DFT results

## zinc-blende SiGe, at 2 gigapascals
PBEsol results
remark: doubtful
directionally averaged lattice thermal conductivity at 300 K without isotope scattering: 140.4 W/(m K)

## Ga2AlAs3 (#119)
PBEsol results
remark: doubtful
directionally averaged lattice thermal conductivity at 300 K without isotope scattering: 30.73 W/(m K)